K6Hg3O (C2/m) was studied in HSE03, where its volume equals 39.4 Å³ per atom.
Within r2SCAN+D3(BJ), WMo2S4Te2 (P3m1) is found to have a volume of 20.8 Å³ per atom.
Within r2SCAN, BaEuF4 (R-3m) is found to have a volume of 18.0 Å³ per atom.
Within r2SCAN, Ba2CuAu3Ga4 (P-4m2) is found to have a volume of 22.3 Å³ per atom.